First-principles data

We ran r²SCAN with HSE06 band edges on a vacant Rb site (VRb) in RbLiMoO4 (rubidium lithium molybdate) [Cc, no. 9] (remark: further charges may be stable) and found that its unpaired electron count at charge 0 is 1 and its unpaired electron count at charge -1 is 0.00. We ran r²SCAN with HSE06 band edges on In on Y's site in YMgInS4 [Imma] and found that its unpaired electron count at charge +1 is 1 and its unpaired electron count at charge 0 is 0.00. When Eu on Zn's site in Zn4Te3Se [P-43m] is calculated with r²SCAN+rVV10 with HSE06 band edges, the unpaired electron count at charge +1 is 6 and the unpaired electron count at charge 0 is 7. When a vacant O site (VO) in Ca2 O6 Pt1 Sn1 [P2_1/c, no. 14] (reduced coordinates (0.14, 0.2, 0.45), position 4e) is calculated with r²SCAN with HSE06 band edges, the unpaired electron count at charge +2 is 0.00, the unpaired electron count at charge +1 is 1, the unpaired electron count at charge 0 is 0.00 and the unpaired electron count at charge -1 is 1. When Rb vacancy in RbH2PO3 [P21/c] (site 4e at 0.4 0.24 0.49) is calculated with r²SCAN with HSE06 band edges (remark: further charges may be stable), the unpaired electron count at charge 0 is 1 and the unpaired electron count at charge -1 is 0.00. We ran r²SCAN with HSE06 band edges on a vacant Mg site (VMg) in Mg3 S2 Se1 [Immm, no. 71] (site at 0 0 0, multiplicity 2, Wyckoff letter a) (remark: further charges may be stable) and found that its unpaired electron count at charge +2 is 0.00, its unpaired electron count at charge -1 is 1 and its unpaired electron count at charge -2 is 0.00. When Si on the B site (SiB) in B5 I1 Mg8 N10 [Imma, no. 74] (8h site at (0, 0.04, 0.65)) is calculated with r²SCAN with HSE06 band edges, the unpaired electron count at charge +1 is 0.00, the unpaired electron count at charge 0 is 1 and the unpaired electron count at charge -1 is 0.00. When C on the N site (CN) in Al7 Ga1 N8 [Cm, no. 8] (site at 0.81 0 1, multiplicity 2, Wyckoff letter a) is calculated with r²SCAN with HSE06 band edges, the unpaired electron count at charge +2 is 3, the unpaired electron count at charge +1 is 2, the unpaired electron count at charge 0 is 1 and the unpaired electron count at charge -1 is 0.00. When N on the Se site (NSe) in Ga2 Se4 Te1 [I4/m, no. 87] is calculated with r²SCAN+rVV10 with HSE06 band edges (remark: further charges may be stable), the unpaired electron count at charge 0 is 1 and the unpaired electron count at charge -1 is 0.00. We ran r²SCAN+rVV10 with HSE06 band edges on a vacant S site (VS) in P6 S18 Zn4 [C2/m, no. 12] (site multiplicity 4, Wyckoff letter i, coordinates 0.4, 0, 0.12) (remark: further charges may be stable; From another starting structure this defect rearranged the whole cell, so a lower form exists, its energies are upper limits, and its levels may be wrong) and found that its unpaired electron count at charge 0 is 0.00, its unpaired electron count at charge -1 is 1 and its unpaired electron count at charge -2 is 0.00. We ran r²SCAN with HSE06 band edges on a vacant Sn site (VSn) in chalcopyrite BeSnP2 (remark: further charges may be stable) and found that its unpaired electron count at charge +2 is 0.00, its unpaired electron count at charge +1 is 1 and its unpaired electron count at charge 0 is 0.00. We ran r²SCAN with HSE06 band edges on C on the O site (CO) in Ag1 Ba1 O9 P3 [P2_12_12_1, no. 19] (site at 0.08 0.4 0.77, multiplicity 4, Wyckoff letter a) (remark: further charges may be stable) and found that its unpaired electron count at charge -1 is 1 and its unpaired electron count at charge -2 is 0.00. When the Zn self-interstitial (Zn_i) in Cs3 H5 Zn1 [I4/mcm, no. 140] is calculated with r²SCAN with HSE06 band edges (remark: further charges may be stable), the unpaired electron count at charge +2 is 0.00, the unpaired electron count at charge 0 is 0.00 and the unpaired electron count at charge -1 is 1. When Nb on the vanadium site (Nb_V) in VO(PO4) (vanadyl phosphate) [P4/n, no. 85] is calculated with r²SCAN+rVV10 with HSE06 band edges, the unpaired electron count at charge +3 is 1, the unpaired electron count at charge +2 is 0.00 and the unpaired electron count at charge 0 is 0.00. We ran r²SCAN with HSE06 band edges on the Sc self-interstitial (Sc_i) in orthorhombic scandium molybdate (remark: further charges may be stable) and found that its unpaired electron count at charge +3 is 0.00, its unpaired electron count at charge +2 is 1, its unpaired electron count at charge +1 is 0.00 and its unpaired electron count at charge 0 is 3. We ran r²SCAN+rVV10 with HSE06 band edges on Ca on Li's site in LiCaYBr6 [P-31c] (remark: further charges may be stable) and found that its unpaired electron count at charge +1 is 0.00 and its unpaired electron count at charge 0 is 1. When La on the Th site (LaTh) in F6 Rb2 Th1 [P-62m, no. 189] is calculated with r²SCAN with HSE06 band edges, the unpaired electron count at charge +1 is 0.00, the unpaired electron count at charge 0 is 1 and the unpaired electron count at charge -1 is 0.00. When N on O's site in NbO(AsO4) [P4/n] (site 8g at 0.05 0.7 0.77) is calculated with r²SCAN with HSE06 band edges (remark: further charges may be stable), the unpaired electron count at charge +3 is 0.00, the unpaired electron count at charge 0 is 1 and the unpaired electron count at charge -1 is 0.00. When Eu on the Mg site (EuMg) in Mg6 S5 Se1 [C2/m, no. 12] (Wyckoff position 8j (0.24, 0.33, 0.75)) is calculated with r²SCAN with HSE06 band edges, the unpaired electron count at charge +1 is 6 and the unpaired electron count at charge 0 is 7. We ran r²SCAN with HSE06 band edges on a vacant Ti site (VTi) in Ge1 O4 Ti1 [Cmmm, no. 65] and found that its unpaired electron count at charge +1 is 1, its unpaired electron count at charge 0 is 0.00 and its unpaired electron count at charge -4 is 0.00. When C on the N site (CN) in Mg1 N5 O2 P3 Sr1 [P2_1/c, no. 14] (reduced coordinates (0.32, 0.02, 0.7), position 4e) is calculated with r²SCAN with HSE06 band edges, the unpaired electron count at charge +1 is 0.00, the unpaired electron count at charge 0 is 1 and the unpaired electron count at charge -1 is 0.00. When a Se-on-Hg antisite (SeHg) in Cd2 Hg1 Se3 [Cc, no. 9] is calculated with r²SCAN+rVV10 with HSE06 band edges (remark: further charges may be stable), the unpaired electron count at charge +2 is 0.00, the unpaired electron count at charge +1 is 1 and the unpaired electron count at charge 0 is 0.00. When Li on the Hg site (LiHg) in Cd1 Hg1 O2 [C2/m, no. 12] is calculated with r²SCAN with HSE06 band edges (remark: The perfect crystal gains by a distortion that a defect or a carrier set off in another calculation, so it is probably unstable at 0 K, and these numbers are for the undistorted form), the unpaired electron count at charge +2 is 1, the unpaired electron count at charge +1 is 0.00 and the unpaired electron count at charge -1 is 0.00. We ran r²SCAN with HSE06 band edges on Mo on V's site in zircon-type ScVO4 [I41/amd] (remark: further charges may be stable) and found that its unpaired electron count at charge +1 is 0.00 and its unpaired electron count at charge 0 is 1. When a Se-on-W antisite (SeW) in Mo1 Se16 W7 [P-6m2, no. 187] (3k position, fractional coordinates 0.83, 0.17, 0.5) is calculated with r²SCAN+rVV10 with HSE06 band edges, the unpaired electron count at charge +1 is 1, the unpaired electron count at charge 0 is 0.00, the unpaired electron count at charge -1 is 1 and the unpaired electron count at charge -2 is 0.00. When a vacant O site (VO) in scheelite-type zirconium silicate is calculated with r²SCAN with HSE06 band edges, the unpaired electron count at charge +2 is 0.00, the unpaired electron count at charge 0 is 0.00 and the unpaired electron count at charge -1 is 1. When a vacant Be site (VBe) in Be1 Mg1 S2 [I-42d, no. 122] is calculated with r²SCAN with HSE06 band edges (remark: further charges may be stable), the unpaired electron count at charge +2 is 0.00, the unpaired electron count at charge 0 is 0.00, the unpaired electron count at charge -1 is 1 and the unpaired electron count at charge -2 is 0.00. We ran r²SCAN with HSE06 band edges on an Ag interstitial (Ag_i) in polar orthorhombic hafnium oxide [Pca2_1, no. 29] (remark: further charges may be stable) and found that its unpaired electron count at charge +3 is 0.00, its unpaired electron count at charge +2 is 1, its unpaired electron count at charge +1 is 0.00 and its unpaired electron count at charge -1 is 0.00. We ran r²SCAN with HSE06 band edges on B on the N site (BN) in Si2ON2 (disilicon dinitride oxide) [Cmc2_1, no. 36] (remark: further charges may be stable) and found that its unpaired electron count at charge +4 is 0.00, its unpaired electron count at charge +3 is 1, its unpaired electron count at charge +2 is 0.00, its unpaired electron count at charge +1 is 1, its unpaired electron count at charge 0 is 0.00 and its unpaired electron count at charge -1 is 1. We ran r²SCAN with HSE06 band edges on a vacant O site (VO) in Ca2 O4 Pd1 [Pbam, no. 55] (Wyckoff site 4g, x = 0.21, y = 0.05, z = 0) (remark: further charges may be stable) and found that its unpaired electron count at charge 0 is 0.00, its unpaired electron count at charge -1 is 1 and its unpaired electron count at charge -2 is 0.00. When Na on the Sr site (NaSr) in rock-salt strontium telluride [Fm-3m, no. 225] is calculated with r²SCAN+rVV10 with HSE06 band edges (remark: further charges may be stable), the unpaired electron count at charge 0 is 1 and the unpaired electron count at charge -1 is 0.00. When Al on the Zn site (AlZn) in Mg3 Te4 Zn1 [P-43m, no. 215] is calculated with r²SCAN+rVV10 with HSE06 band edges, the unpaired electron count at charge +1 is 0.00, the unpaired electron count at charge 0 is 1 and the unpaired electron count at charge -1 is 0.00.